DFT results

According to DFT (r2SCAN), rhombohedral Sc4Zn3Ge (space group R-3m) has an elastic stiffness constant C11 of 167 GPa, an elastic stiffness constant C12 of 52.8 GPa, an elastic stiffness constant C13 of 35.8 GPa, an elastic stiffness constant C33 of 177 GPa, an elastic stiffness constant C44 of 40.3 GPa and an elastic stiffness constant C14 of -23.3 GPa.

At the r2SCAN+U level, Sr4CoNbO8 (space group Cmmm) shows an elastic stiffness constant C44 of 71.1 GPa, an elastic stiffness constant C55 of 104 GPa and an elastic stiffness constant C66 of 69.7 GPa.

At the DFT (r2SCAN) level, hexagonal La2GaAl2Ge (space group P-6m2) shows an elastic stiffness constant C11 of 162 GPa, an elastic stiffness constant C12 of 44.7 GPa, an elastic stiffness constant C13 of 38.5 GPa, an elastic stiffness constant C33 of 104 GPa and an elastic stiffness constant C44 of 60.4 GPa.

According to DFT (r2SCAN), monoclinic Ag5Zn2Ga5 (space group C2/m) has an elastic stiffness constant C44 of 18.9 GPa, an elastic stiffness constant C55 of 25.9 GPa, an elastic stiffness constant C66 of 19.8 GPa, an elastic stiffness constant C15 of -20.3 GPa, an elastic stiffness constant C25 of -8.9 GPa and an elastic stiffness constant C35 of -13.9 GPa.

At the DFT (r2SCAN) level, CsC2O2 (space group C2/m) shows an elastic stiffness constant C44 of 8.1 GPa, an elastic stiffness constant C55 of 6.1 GPa, an elastic stiffness constant C66 of 6.8 GPa, an elastic stiffness constant C15 of -7.5 GPa, an elastic stiffness constant C25 of -2.6 GPa and an elastic stiffness constant C35 of -4.8 GPa.

According to DFT (r2SCAN), monoclinic TbS2 (space group P2_1/c) has an elastic stiffness constant C11 of 180 GPa, an elastic stiffness constant C12 of 60.0 GPa, an elastic stiffness constant C13 of 46.6 GPa, an elastic stiffness constant C22 of 142 GPa, an elastic stiffness constant C23 of 55.6 GPa and an elastic stiffness constant C33 of 145 GPa.

According to DFT (r2SCAN), monoclinic Ca4Pd4Si3 (space group C2/c) has an elastic stiffness constant C44 of 39.8 GPa, an elastic stiffness constant C55 of 47.5 GPa, an elastic stiffness constant C66 of 39.3 GPa, an elastic stiffness constant C15 of -9.1 GPa, an elastic stiffness constant C25 of 7.7 GPa and an elastic stiffness constant C35 of -5.4 GPa.

According to DFT (r2SCAN), monoclinic Na4P2S6 (space group C2/m) has an elastic stiffness constant C44 of 13.8 GPa, an elastic stiffness constant C55 of 13.4 GPa, an elastic stiffness constant C66 of 14.1 GPa, an elastic stiffness constant C15 of -4.9 GPa, an elastic stiffness constant C25 of 6.1 GPa and an elastic stiffness constant C35 of -1.7 GPa.